At the r²SCAN level, AlWV₄ (space group Cmmm) shows a D(EF) of 0.90 per eV per atom.
At the r²SCAN level, Pt₅Ba₂Si (space group I4mm) shows a D(EF) of 0.33 per eV per atom.
At the r²SCAN level, Nb₂Ta₄C₃As₃ (space group C2/c) shows a D(EF) of 0.30 per eV per atom.
At the r²SCAN+rVV10 level, ErHCl (space group R3̄m) shows a D(EF) of 0.15 per eV per atom.